## YScPt2 (P4/mmm)
r2SCAN results
energy above hull (E_hull): 64 meV atom⁻¹
atomization energy per atom: 6.16 eV/atom
DOS at the Fermi level: 0.52 per eV per atom
band value of the electronic specific heat coefficient: 4.92 mJ/(mol K²)
crystallographic density D_x: 11.22 g/cm^3
formation energy per atom including spin-orbit coupling: -1.246 eV/atom

## monoclinic La2RhGe2 (C2/m, monoclinic)
r2SCAN results
energy above hull (E_hull): 16 meV atom⁻¹
atomization energy per atom: 5.18 eV/atom
DOS at the Fermi level: 0.65 per eV per atom
band value of the electronic specific heat coefficient: 7.70 mJ/(mol K²)
crystallographic density D_x: 7.19 g/cm^3